Cu3Na4KF12 [No. 204] by HSE06 hybrid DFT => theoretical band gap in one spin channel 5.74 eV
Ca6TaO8 [Fm-3m] by HSE06 hybrid DFT => theoretical band gap in one spin channel 5.77 eV
NpCrAgO6 [No. 163] by HSE06 hybrid DFT => theoretical band gap in one spin channel 3.39 eV
V4KO10 [No. 63] by HSE06 hybrid DFT => theoretical band gap in one spin channel 4.05 eV
ZnAg2RbF8 [No. 2] by HSE06 hybrid DFT => theoretical band gap in one spin channel 3.28 eV
NbRb6P4 [No. 186] by HSE06 hybrid DFT => theoretical band gap in one spin channel 1.66 eV
MnCuTe2 [No. 115] by HSE06 hybrid DFT => theoretical band gap in one spin channel 2.66 eV